Computed values

compound	space group	functional	remark	result
Ir2Co3Al5	P-6m2	DFT-PBE	another spin order may be lower	total spin moment 4.69 μB/formula unit
Mn2NCl	Pna21	DFT-PBE	-	magnetic moment 0.00 μB/formula unit
Lu2Cr4Al3C3	C2/m	DFT-r2SCAN	-	net magnetic moment 0.00 μB/formula unit
BiAlO4	I41md	DFT-r2SCAN	-	M_tot 0.00 μB per formula unit
Al2CrF9 (aluminum chromium fluoride)	P-3m1	r2SCAN+U	-	total magnetization per formula unit 0.00 Bohr magnetons
alpha-GeTe	R3m	r2SCAN+rVV10	-	net moment 0.00 μB/formula unit
P2H4I3Cl	P1	r2SCAN+D4	-	net moment 0.00 μB/formula unit
intermetallic Th3ScSn3Bi	R3m	DFT-r2SCAN	-	net magnetic moment 0.00 μB per formula unit
Mn8O (manganese oxide)	Fm-3m	DFT-PBEsol	doubtful; another spin order may be lower	magnetic moment 0.63 μB per formula unit
GaAl2C	R-3m	DFT-r2SCAN	-	total spin moment 0.00 μB per formula unit
NiAgPd2In	Cm	DFT-PBEsol	another spin order may be lower	total spin moment 0.91 μB per formula unit
YO2H2I	P21/m	r2SCAN+rVV10	-	total spin moment per formula unit 0.00 μB
Li2AgLuCl6 (lithium silver lutetium chloride)	P-31c	DFT-r2SCAN	-	magnetic moment 0.00 μB/formula unit
Sr2K4Sb2O	I4/mmm	DFT-r2SCAN	-	magnetic moment 0.00 μB per formula unit
Cs2AgPuI6	C2/m	r2SCAN+U	-	net moment per formula unit 0.00 μB
Ba3SnN (barium tin nitride)	P63/mmc	r2SCANh	the magnetic order is undecided	magnetic moment 0.91 μB per formula unit